formula  space group  method  result
Al2BN3  P63mc  r²SCAN  volume of the conventional unit cell (Z = 2) 107.7 Å³
HgMoAs2Se2  P3m1  r²SCAN+rVV10  unit-cell volume 139.6 Å³; number of atoms in the cell 6
Ag2CoGeO4  Pc  PBE+U  unit cell volume 229.1 Å³; number of formula units Z 2
RbCrP2Se3S4  C2  r²SCAN+rVV10  volume of the conventional unit cell 564.7 Å³; number of atoms in the cell 22; volume per atom 25.67 Å³
uranium molybdenum oxide (UMoO4)  Cmmm  r²SCAN+U  cell volume 162.5 Å³; number of atoms in the cell 12
cesium sodium lithium selenide (Cs2NaLiSe2)  P-4m2  r²SCAN  volume of the conventional unit cell 190.1 Å³; number of atoms in the cell 6
intermetallic Sr12MgAg6  Im-3  r²SCAN  unit cell volume 1478 Å³; number of atoms in the cell 38; volume per atom 38.90 Å³
InB2P3  Imm2  MACE-MPA-0 (machine-learned potential)  unit-cell volume (12 atoms) 183.6 Å³
radium strontium cerium oxide (RaSrCe2O6)  P21/m  r²SCAN  unit cell volume (Z = 2) 338.6 Å³; volume per atom 16.93 Å³
HgZnSSe  P3m1  Stillinger-Weber (force field)  volume of the unit cell 286.2 Å³; number of atoms in the cell 12
KLa3NiPtTe3  P-3m1  r²SCAN+D4  unit cell volume (18 atoms) 560.0 Å³; volume per atom 31.11 Å³
hcp Gd  P63/mmc  r²SCAN  unit cell volume (2 atoms) 67.76 Å³; volume per atom 33.88 Å³
niobium tungsten carbide (NbWC2)  P-6m2  SevenNet-l3i5 (machine-learned potential)  unit-cell volume 88.36 Å³; number of atoms in the cell 8
niobium vanadium bromide (NbVBr6)  I4/mmm  r²SCAN  unit cell volume (Z = 2) 558.6 Å³; volume per atom 34.91 Å³
YHo3N4  Pm-3m  r²SCAN  cell volume V 115.1 Å³; number of formula units Z 1; volume per atom 14.39 Å³
tantalum lithium sulfide (TaLiS2)  P63/mmc  GGA-PBE  volume of the unit cell (8 atoms) 150.7 Å³